DFT results

Zn<sub>2</sub>TeO<sub>5</sub> (No. 15)
functional: HSE06 hybrid DFT
calculated bandgap: 3.15 eV

Na<sub>3</sub>Ca<sub>2</sub>SbO<sub>6</sub> (No. 70)
functional: HSE06 hybrid DFT
calculated bandgap: 4.57 eV